DFT results

At the r²SCAN+rVV10 level, Fr2LiAlAs2 (Ibam) shows an Al 3p electron count per atom (filled states) of 1.9, an As 4s electron count per atom (filled states) of 1.6, a band center ε_4s − E$_{VBM}$ of occupied As states of -9.66 eV, an As 4p electron count per atom (filled states) of 4.4 and a band center ε_4p − E$_{VBM}$ of occupied As states of -1.48 eV.
At the DFT-r2SCAN level, PtGd$_2$BaO$_5$ (#127) shows a m$_e$* in the ab plane of 1.1 m0 and a conduction-band effective mass along c of 1.7 m0.
According to DFT-r2SCAN, CaBi$_6$O$_{20}$P$_4$ (#2) (evaluated at temperature T = 300 K) has a force from third-order IFCs as % of that from second-order IFCs at classical thermal displacements of 13, a percentage of the inverse lifetime of heat-carrying phonons due to four-phonon collisions of 16 and a percentage of lattice thermal conductivity from wave-like tunnelling of 36.
According to DFT-r2SCAN, ZrCu$_2$Ba$_2$S$_5$ (#12) has a barium electric field gradient (V$_{zz}$) of -8.44 ×10²¹ V/m², an asymmetry parameter η of the Ba EFG tensor of 0.46, a Ba quadrupolar coupling constant C$_Q$ (absolute value) of 48.2 MHz, a highest nuclear quadrupole resonance frequency of barium of 24.9 MHz, a copper electric field gradient (V$_{zz}$) of 1.96 ×10²¹ V/m² and an asymmetry parameter η of the Cu EFG tensor of 0.23.
According to r²SCAN+rVV10, InPmPbBr$_6$ (#163) (remark: 4f levels left out) has a calculated band-gap energy of 3.2 eV.
At the DFT-r2SCAN level, Pa$_2$BiAcO$_8$ (#47) shows an energy above the convex hull of 47 meV atom⁻¹, a cohesive energy of 6.79 eV atom⁻¹, a density of 9.99 g/cm3 and an E$_{form}$ (SOC) of -3.314 eV atom⁻¹.
According to DFT-r2SCAN, V$_2$ZrB$_6$ (#191) has a ħω_p (intraband, unscreened) of 3.87 eV, a lowest plasmon energy of 10.90 eV, a plasmonic figure of merit −ε′/ε″ at 633 nm of 0.08, an α$_s$ (opaque sample) of 42 %, a visible light transmittance of a 10 nm film of 29 % and an interband ε$_2$ averaged over 800–2500 nm of 41.
According to r²SCAN with HSE06 band edges, arsenic substituting for silicon in barium metasilicate (BaSiO$_3$) (#166) (3b (0 0 0.5), allowed μ$_i$ giving the lowest defect E$_{form}$) (remark: further charges may be stable) has a defect formation energy at the valence band maximum (q = +1) of -1.67 eV.
According to DFT-r2SCAN, Cl on O's site next to Zr on Al's site in α-Al2O3 (R-3c) has a (2+/+) level relative to the valence band maximum of 4.73 eV and a (+/0) level relative to the valence band maximum of 5.84 eV.
At the r²SCAN+rVV10 level, C$_4$H$_4$Br$_2$CuN$_8$O$_6$ (#14) shows a linear pressure coefficient of E$_g$ of 19.5 meV/GPa, a calculated V(dE_g/dV) of -0.49 eV, a calculated direct band gap deformation potential ∂E$_g$,dir/∂ln V of -0.40 eV and a B of 25.2 GPa.
According to r²SCAN with HSE06 band edges, a sulfur antisite on the cadmium site in ZnCd$_2$S$_3$ (#44) has a (2+/+) level relative to the valence band maximum of 0.14 eV, a (2+/+) level's depth below the conduction band minimum of 2.23 eV, a (+/0) level relative to the valence band maximum of 0.58 eV, a (+/0) level's depth below the conduction band minimum of 1.79 eV, a (0/2-) level relative to the valence band maximum of 1.93 eV and a (0/2-) level's depth below the conduction band minimum of 0.44 eV.
According to DFT-r2SCAN, the (100) face of silicon dicarbodiimide (Si(CN$_2$)$_2$) (#224) (terminated by half a plane of Si, with 2 N beneath) has an electron work function of 7.2 eV.
According to DFT-r2SCAN, La3YSc4Sb4 (I4mm) has a density of electronic states g(E) within roughly 0.4 eV on either side of the Fermi level of 0.973 states/eV per atom.
At the r²SCAN+rVV10 level, CsMnSe2 (P6222) shows a shear elastic modulus of 9 GPa and a Young's modulus (Y) of 22 GPa.
At the DFT-r2SCAN level, IrSrF$_6$ (#12) shows an Ir 5d electron count per atom (filled states) of 6.4, a band center ε_5d − E$_{VBM}$ of occupied Ir states of -3.26 eV, a F 2p electron count per atom (filled states) of 5.6 and a band center ε_2p − E$_{VBM}$ of occupied F states of -4.57 eV.
At the DFT-HSE06 level, Zn$_7$AlSc$_2$Ca$_2$ (#35) (dopants on nearby sites) (remark: doubtful: it includes the strain energy of another functional's geometry) shows a pair interaction energy (negative = attractive) of -0.038 eV.